Simulation summary

Within r²SCAN, Sc4ZnGeC2 [P-6m2] is found to have a permittivity at 633 nm (ε1) of -0.53 and a permittivity at 633 nm (ε2) of 16.
Sm3RuO7 [Amm2] was studied in HSE (remark: 4f levels left out), where its calculated least direct gap equals 2.60 eV.
La2PdPt3Zn4 [P-4m2] was studied in r²SCAN, where its electrons per atom (filled shells, La 5d) equals 2.2, its band centre from the Fermi level (filled shells, La 5d) equals -2.90 eV, its electrons per atom (filled shells, La 4f) equals 0.2, its band centre from the Fermi level (filled shells, La 4f) equals -2.24 eV, its electrons per atom (filled shells, Pd 4d) equals 9.4 and its band centre from the Fermi level (filled shells, Pd 4d) equals -3.23 eV.
Y2ZnBi4 [P-4m2] was studied in r2SCAN+rVV10, where its bulk modulus equals 61 GPa.
Within r²SCAN, Ca3Pd4Sn2 [C2/m] is found to have a resistivity times mean free path along worst axis of 53.2 ×10⁻¹⁶ Ω m².
Within GGA-PBEsol, WC-type zirconium monotelluride (-0.75% strain applied along the [11-20] axis) is found to have a lowest optical phonon at the zone centre (negative if imaginary) of 207.8 cm⁻¹.
Within r²SCAN, LaGa2Ge [P4/mmm] is found to have a states at the Fermi level per eV per atom of its element (La 5d) of 0.41, a states at the Fermi level per eV per atom of its element (La 4f) of 0.13, a states at the Fermi level per eV per atom of its element (Ga 4s) of 0.086, a states at the Fermi level per eV per atom of its element (Ga 4p) of 0.33, a states at the Fermi level per eV per atom of its element (Ge 4s) of 0.054 and a states at the Fermi level per eV per atom of its element (Ge 4p) of 0.34.
the (110) CoAl2 surface [Fm-3m] (spin polarization neglected) was studied in GGA-PBEsol, where its surface energy equals 1.73 J/m².
Within r²SCAN, SrPuV2O8 [I-4m2] is found to have an energy above hull of 0.0 meV/atom, a cohesive energy of 6.11 eV/atom, a density of 5.44 g/cm³ and a formation energy with spin-orbit coupling of -3.030 eV/atom.
Within r2SCAN+SOC, conduction-band electrons in hexagonal lithium phosphide is found to have a Seebeck coefficient at 600 K (doping 1e+18 per cm³) of -496 μV/K, a Seebeck coefficient at 600 K (doping 1e+19 per cm³) of -300 μV/K and a Seebeck coefficient at 600 K (doping 1e+20 per cm³) of -126 μV/K.
Zr5Ni4Al [P4/m] was studied in r²SCAN, where its formation energy equals -0.48 eV per atom.
CdCo2P2 [I4/mmm] (+0.75% biaxial strain in the (100) plane) was studied in HSE (remark: without LO-TO splitting), where its highest zone-center phonon frequency equals 509 cm⁻¹.
Mg6NiO8 [Fm-3m] was studied in HSE, where its calculated band gap equals 3.19 eV.
Within r2SCAN+rVV10, LaBiS3 [P21/m] is found to have an electrons per atom (filled shells, La 5d) of 1.7, an electrons per atom (filled shells, La 4f) of 0.2, a band centre from the valence band top (filled shells, La 4f) of -1.71 eV, an electrons per atom (filled shells, Bi 6s) of 2.0, a band centre from the valence band top (filled shells, Bi 6s) of -9.99 eV and an electrons per atom (filled shells, Bi 6p) of 2.1.
Hf5Ga2C3 [R-3m] was studied in r²SCAN, where its states at Fermi level with spin-orbit coupling equals 0.23 per eV per atom.
Within r²SCAN, Cu9Ga2Al [P4/mmm] is found to have an interband ε2 (0.5 eV) of 46, an interband ε2 (0.75 eV) of 11, an interband ε2 (1 eV) of 4.2, an interband ε2 (1.25 eV) of 2.5, an interband ε2 (1.5 eV) of 2.7 and an interband ε2 (2 eV) of 7.4.
Cr2MnAl [Immm] was studied in r²SCAN, where its unscreened plasma energy of free electrons equals 2.58 eV, its least unscreened plasma energy over polarisations equals 2.26 eV, its lowest plasmon equals 16.26 eV, its sunlight absorbed by an opaque piece equals 49 %, its daylight through a 10 nm film equals 24 % and its width of hyperbolic range equals 0.00 eV.
Within r²SCAN, InAl3PSb3 [R3m] is found to have a lowest optical phonon at the zone centre (negative if imaginary) of 42.41 cm⁻¹.
Within r²SCAN, Ca5Ag2Au [I4/mcm] is found to have a field gradient Vzz (Ag) of -5.08 ×10²¹ V/m² and a field gradient's asymmetry (Ag) of 0.20.
Within r²SCAN, AcPdP [P-6m2] is found to have a formation energy of -1.37 eV per atom.
DyTaN2 [P63/mmc] was studied in r²SCAN, where its shear modulus equals 177 GPa and its Young's modulus equals 435 GPa.
S in dilute solid solution in CsCl-type nickel monoaluminide was studied in r²SCAN (remark: it replaces Al), where its heat of solution at saturation equals 2.83 eV and its change of volume equals 0.9 Å³ per solute atom.
MoMn2GeN [P4/mmm] was studied in r²SCAN, where its colour CIELAB (L*) equals 79, its colour CIELAB (a*) equals -2, its colour CIELAB (b*) equals 2 and its colour CIELAB (C*) equals 3.
Within r2SCAN with HSE06 band edges, Al on Si's site in chalcopyrite CdSiAs2 [I-42d] (in the growth that favours it most) is found to have a formation energy with Fermi level at valence band top (charge 0) of 0.75 eV and a formation energy with Fermi level at valence band top (charge -1) of 0.77 eV.